| Crystal | Space group | System | Theory | Lattice thermal conductivity within one 100 nm grain (a) [W/(m K)] | Lattice thermal conductivity within one 100 nm grain (b) [W/(m K)] | Lattice thermal conductivity within one 100 nm grain (c) [W/(m K)] |
|---|---|---|---|---|---|---|
| Sr3P4 (strontium phosphide) | Fdd2, No. 43 | 300 K | r2SCAN+rVV10 | 1.7 | 1.4 | 1.9 |